| Crystal | Space group | Theory | Electron effective mass for density of states calculations [m_0] | Effective DOS Nc (T = 300 K) [cm⁻³] | gap to the next-higher conduction band [eV] | Hole effective mass [m_0] | DOS effective mass m*_DOS (holes) [m_0] | Valence-band effective DOS at 300 K [cm⁻³] |
|---|---|---|---|---|---|---|---|---|
| YCaRbCl6 | P-31c | r²SCAN+rVV10 | 13 | 1.1e+21 | 0.00 | 7.9 | 14 | 1.3e+21 |
| CaAsSe3 | P1 | r²SCAN+rVV10 | 1.1 | 2.9e+19 | 0.78 | 1.1 | 1.8 | 6.2e+19 |